First-principles data

Calculations on Y2IrGa2 (C2/m, No. 12) with r²SCAN yield an ε′(633 nm) of 0.98 and a dielectric loss factor ε″ at 633 nm wavelength of 17.
Calculations on Pd2Si on CdTe(001) with r²SCAN yield an interfacial energy σ of 0.88 J m-2.
With r2SCAN+rVV10, we obtain for tetragonal TeO2(101) covered by orthorhombic Si2N2O(010) an ideal work of separation (W_sep) of 1.70 J m-2, a shortest distance across the interface of 1.59 Å and an interface dipole of 0.07 eV.
With r²SCAN, we obtain for Y3Pd3Al8 (Immm, No. 71) an avg. Bader charge (Y) of 1.61 e, an avg. Bader charge (Pd) of -2.30 e and an avg. Bader charge (Al) of 0.26 e.